* orthorhombic Ag1 S4 Y1 Zr1 (Imma, No. 74): DFT-r2SCAN static dielectric constant ε0 21.3
* triclinic In2 S3 Si1 (P-1, No. 2): r²SCAN and r²SCAN+rVV10 static dielectric constant ε0 26.8